DFT results

r²SCAN predicts that Ni₁₃Ir₈Si₂B₆ (Fm3̄m, no. 225) has a conventional cell volume (116 atoms) of 1257 Å³.
HISS predicts that Ni₃Ga (I4/mmm, no. 139) has a unit cell volume (8 atoms) of 87.45 Å³ and a volume per atom of 10.93 Å³.
PBEsol predicts that BaPbSe2 (P4/mmm) has a unit cell volume of 127.1 Å³ and a number of atoms in the cell of 4.
PBEsol gives ordered InAs₀.₅Sb₀.₅ (Cm, no. 8) a cell volume of 197.3 Å³, a number of atoms in the cell of 8 and a volume per atom of 24.67 Å³.
r²SCAN predicts that Fe₂Al (I4₁/amd, no. 141) has a unit cell volume of 299.4 Å³, a number of atoms in the cell of 24 and a volume per atom of 12.47 Å³.
SOGGA gives PbHgSTe (Pmm2, no. 25) a cell volume of 273.7 Å³, a number of formula units Z of 2 and a volume per atom of 34.21 Å³.
r²SCAN gives Cd5Zn (P-6m2) a cell volume of 123.3 Å³ and a number of atoms in the cell of 6.
MACE-MPA-0 (a learned potential that was trained on PBE), at its own relaxed structure and not DFT's predicts that dolomite CaMg(CO₃)₂ has a conventional cell volume (hexagonal axes) of 330.9 Å³, a number of atoms in the cell of 30 and a volume per atom of 11.03 Å³.
HSE06 gives In2SiBi2 (C2/m) a unit cell volume of 564.8 Å³, a number of atoms in the cell of 20 and a volume per atom of 28.24 Å³.
MACE-MPA-0 (machine-learned potential) gives Ba3Y4O9 (R3) a unit cell volume (hexagonal axes) of 845.4 Å³ and a number of formula units Z of 3.
PBEsol predicts that Nb₂VGa₃F₁₈ (P1̄, no. 2) has a cell volume V of 401.2 Å³ and a number of formula units Z of 1.
r²SCAN predicts that Ba₂ZrSnO₆ (Fm3̄m, no. 225) has a unit-cell volume of 579.3 Å³ and a number of formula units Z of 4.